DFT results

According to r2SCAN meta-GGA, TiIr4Zn2Sn (space group P4/mmm) has an avg. Im ε_inter for λ from 800 to 2500 nm of 23.

According to r2SCAN meta-GGA, L12 YPd3 (space group Pm-3m, cubic) has an avg. Im ε_inter for λ from 800 to 2500 nm of 5.2.

According to r2SCAN meta-GGA, rhombohedral Hf3 Mg1 Ni8 (space group R3m, rhombohedral) has an avg. Im ε_inter for λ from 800 to 2500 nm of 54.

According to r2SCAN meta-GGA, orthorhombic Ca1 Pt2 Si4 (space group Pnma, orthorhombic) has an avg. Im ε_inter for λ from 800 to 2500 nm of 26.

At the r2SCAN meta-GGA level, MnP-type WP (space group Pnma, orthorhombic) shows an avg. Im ε_inter for λ from 800 to 2500 nm of 33.

According to r2SCAN meta-GGA, orthorhombic Au1 Pd2 Sc1 (space group Pmmn, orthorhombic) has an avg. Im ε_inter for λ from 800 to 2500 nm of 25.

According to r2SCAN meta-GGA, Zr3AuIn2 (space group P4/mmm) has an avg. Im ε_inter for λ from 800 to 2500 nm of 37.

According to r2SCAN meta-GGA, hexagonal Al3 Mg3 Pd1 Si2 (space group P-62m, hexagonal) has an avg. Im ε_inter for λ from 800 to 2500 nm of 20.

At the r2SCAN meta-GGA level, orthorhombic B6 Re1 Y2 (space group Pbam, orthorhombic) shows an avg. Im ε_inter for λ from 800 to 2500 nm of 18.